Calculated properties

Calculations on KCoNiIn9 (space group P-6m2) with DFT (PBEsol) yield a unit cell volume of 276.4 Å³ and a number of formula units Z of 1. Calculations on ReMoB2 (space group Amm2) with PET-OMat-S (machine-learned potential) yield a unit cell volume of 82.11 Å³ and a number of atoms in the cell of 8. With PBEsol+D3(BJ), we obtain for orthorhombic AuLi (space group Pmma, No. 51) (remark: doubtful) a unit cell volume of 54.20 Å³ and a number of atoms in the cell of 4. Calculations on trigonal CrMoC (space group P3m1, No. 156) with DFT (PBE) yield a conventional cell volume of 33.73 Å³, a number of atoms in the cell of 3 and a volume per atom of 11.24 Å³. Calculations on monoclinic RbLiMgO2 (space group C2/m, No. 12) with hybrid DFT (HSE06) yield a unit cell volume (20 atoms) of 279.1 Å³. With MACE-MPA-0 (machine-learned potential), we obtain for karelianite (V2O3) (remark: doubtful: it relaxed to a cell whose proportions differ from the given one's by over 8%) a unit cell volume (hexagonal axes) of 319.6 Å³ and a number of formula units Z of 6. With PET-OMAD-S (machine-learned potential), we obtain for rhombohedral In (space group R-3m, No. 166) a volume of the unit cell (hexagonal axes, 9 atoms) of 230.9 Å³. Calculations on cubic Cs3BiCl6 (space group Fm-3m, No. 225) with DFT (PBEsol) yield a cell volume V (40 atoms) of 1623 Å³. Calculations on tetragonal Mg4ScAg5 (space group P4/mmm, No. 123) with PET-OMat-S (machine-learned potential) yield a unit cell volume (Z = 1) of 189.4 Å³. Calculations on tetragonal PdNiSi2 (space group P4mm, No. 99) with PET-OMat-S (machine-learned potential) yield a conventional cell volume of 52.09 Å³ and a number of atoms in the cell of 4. With r²SCAN+rVV10, we obtain for tetragonal Sr4AlSb4 (space group P42/nmc, No. 137) a cell volume V of 624.8 Å³, a number of formula units Z of 2 and a volume per atom of 34.71 Å³. Calculations on orthorhombic Ba5Nb5O17 (space group Immm, No. 71) with DFT (r2SCAN) yield a unit cell volume (Z = 2) of 785.2 Å³. Calculations on cubic AlGaBr6 (space group Fm-3m, No. 225) with DFT (PBEsol) yield a volume of the unit cell of 1037 Å³ and a number of formula units Z of 4. Calculations on monoclinic Ti8Al2C3NO2 (space group Cm, No. 8) with MACE-MPA-0 (machine-learned potential) yield a unit cell volume of 376.8 Å³ and a number of atoms in the cell of 32. Calculations on Cs3CoF6 (space group Fm-3m) with DFT (r2SCAN) yield a cell volume V (40 atoms) of 795.2 Å³ and a volume per atom of 19.88 Å³. With DFT (r2SCAN), we obtain for rhombohedral Sc2S3 (space group R-3, No. 148) a unit cell volume (hexagonal axes, 30 atoms) of 652.5 Å³ and a volume per atom of 21.75 Å³. Calculations on hexagonal WS2 (space group P63/mmc, No. 194) with PBE+D3(BJ) yield a unit cell volume (6 atoms) of 104.6 Å³ and a volume per atom of 17.43 Å³. With DFT (PBE), we obtain for tetragonal K2PdPbO4 (space group I-4m2, No. 119) a unit cell volume of 253.8 Å³, a number of atoms in the cell of 16 and a volume per atom of 15.86 Å³. Calculations on rock-salt HfN (space group Fm-3m, No. 225) with DFT-LDA yield a volume of the conventional unit cell of 89.16 Å³ and a number of formula units Z of 4. With DFT (r2SCAN), we obtain for Cu3ScTe3 (space group R-3) a unit cell volume (hexagonal axes) of 948.4 Å³ and a number of formula units Z of 6. With r²SCAN+rVV10, we obtain for monoclinic Zr2TeO6 (space group C2/c, No. 15) a cell volume (Z = 4) of 455.0 Å³. Calculations on tetragonal ScTi3Pd12 (space group P4/mmm, No. 123) with DFT (r2SCAN) yield a volume of the conventional unit cell of 239.5 Å³ and a number of formula units Z of 1. Calculations on tetragonal TaWGe4 (space group P4/mmm, No. 123) with DFT (r2SCAN) yield a unit-cell volume (6 atoms) of 93.25 Å³ and a volume per atom of 15.54 Å³. With r²SCANh, we obtain for α-P4S3 a cell volume V (Z = 8) of 1517 Å³. With DFT (r2SCAN), we obtain for orthorhombic GdClF2 (space group Cmcm, No. 63) a cell volume V (16 atoms) of 262.4 Å³ and a volume per atom of 16.40 Å³. With PET-MAD-S 1.6 (machine-learned potential), we obtain for tetragonal Y3Ru2In (space group P4/mmm, No. 123) a volume of the unit cell (Z = 1) of 130.5 Å³. With DFT (r2SCAN), we obtain for NaBiSe2 (space group R-3m) a cell volume (hexagonal axes, 12 atoms) of 322.0 Å³ and a volume per atom of 26.83 Å³. With DFT (r2SCAN), we obtain for cubic SnN2 (space group Pa-3, No. 205) a unit cell volume (Z = 4) of 132.0 Å³. With DFT (r2SCAN), we obtain for tetragonal PdAgSn4 (space group P4/mmm, No. 123) a unit cell volume of 144.4 Å³ and a number of atoms in the cell of 6. Calculations on Mn3InN (space group Pm-3m) with SCAN (remark: doubtful) yield a unit-cell volume (5 atoms) of 65.13 Å³ and a volume per atom of 13.03 Å³. Calculations on B2 PtAl (space group Pm-3m, No. 221) with hybrid DFT (HSE06) yield a cell volume (Z = 1) of 28.79 Å³. Calculations on Cd2InGaO5 (space group P63/mmc) with DFT (PBE) yield a cell volume of 254.6 Å³ and a number of formula units Z of 2.